Compound; Space group; Functional; ε2^inter(3 eV); ε2^inter(5 eV)
Mg14ZrCu; Amm2; DFT-r2SCAN; 6.7; 1.5
CsH₂Te; Cmcm; r2SCAN+rVV10; 2.4; 4.9